Simulation summary

compound  space group  theory  n-type DOS effective mass [m0]  effective density of states for electrons at T = 300 K [cm^-3]  energy separation to the next conduction band [eV]  effective mass (holes) [m0]  hole DOS mass mdh [m0]  effective density of states at the valence band edge at 300 K [cm^-3]
Sr2HoSbO6  P21/c  r2SCAN  0.42  6.8e+18  0.23  7.0  15  1.4e+21